DFT results

[DFT (PBEsol)] hexagonal Na3P [P63/mmc]: conventional cell volume = 184.4 Å³, number of atoms in the cell = 8
[PET-OMat-S (machine-learned potential)] GaInNSb [R3m, #160]: conventional cell volume (hexagonal axes) = 268.8 Å³, number of formula units Z = 3, volume per atom = 22.40 Å³
[DFT (r2SCAN)] OsSi2V2 [P4/mbm, #127]: conventional cell volume = 128.9 Å³, number of atoms in the cell = 10, volume per atom = 12.89 Å³
[PET-MAD-S 1.6 (machine-learned potential)] Al2BiGa2Sb3 [Pmm2, #25]: conventional cell volume (8 atoms) = 239.6 Å³